Computed values

orthorhombic Ca3Cu3Zn (space group Cmcm, No. 63); r2SCAN; plasma energy 3.55 eV; root mean square (RMS) electron velocity on the Fermi surface 4.54 ×10⁵ m/s; product of resistivity and mean free path 19.3 ×10⁻¹⁶ Ω m²; lowest plasma frequency ωp 2.39 eV; largest principal plasma frequency 4.14 eV; resistivity × MFP along the best axis 15.2 ×10⁻¹⁶ Ω m²
orthorhombic Hf2TiO6 (space group Pbcn, No. 60); HSE06; calculated band-gap energy 5.12 eV